HSE06+SOC predicts that Zn₂Cu₂Mg₃P₄ (P-3m1, No. 164) has an intrinsic σ/τ at 300 K of 0.29 ×10¹⁸ per Ω m s, an intrinsic σ/τ at 600 K of 2.5 ×10¹⁸ per Ω m s and an intrinsic σ/τ at 900 K of 6.1 ×10¹⁸ per Ω m s.
r2SCAN predicts that the (010) surface of AlPO4·2H2O (P21/c) (ending in H over O and OH) has a vertical relaxation of surface hydrogen (negative towards the centre of the slab) of 0.15 angstrom.